Calculations on Mg₃Cd₃S₂Se₄ (P3m1, trigonal) with r2SCAN yield a cell volume V of 316.3 Å³ and a number of formula units Z of 1.